Simulation summary

Q: What does PET-OMAD-S (machine-learned potential) give for rock-salt KCl?
A: The unit cell volume is 243.2 Å³ and the number of formula units Z is 4.

Q: What does r2SCAN+rVV10 give for Co₂LaAs₃ (Pbcm, no. 57)?
A: The cell volume (Z = 8) is 831.4 Å³.